Crystal, Symmetry, Method, Remark, Result
Ga3InAsSb2P, Pm, HSE06, -, volume of the unit cell 211.6 Å³; number of formula units Z 1
Rb5PF2, P4/mmm, PET-MAD-S 1.6 (machine-learned potential), doubtful: it relaxed to a cell whose proportions differ from the given one's by over 8%, volume of the unit cell 280.6 Å³; number of formula units Z 1
Ac2HAsO2, Cm, r²SCAN, -, volume of the unit cell (Z = 2) 240.2 Å³
diantimony trioxide (Sb2O3), P-3m1, PBEsol, -, volume of the unit cell (5 atoms) 69.26 Å³
CdNi(CN)2, P31m, r2SCAN+rVV10, -, volume of the unit cell 243.9 Å³; number of formula units Z 3; volume per atom 13.55 Å³
Ir2NiCoAl4, Cmmm, r²SCAN, -, volume of the unit cell (16 atoms) 200.0 Å³
CrS, P63/mmc, PBEsol, not the ground state, volume of the unit cell (Z = 2) 53.42 Å³
W2RuB2, P4/mnc, r²SCAN, -, volume of the unit cell 221.0 Å³; number of formula units Z 4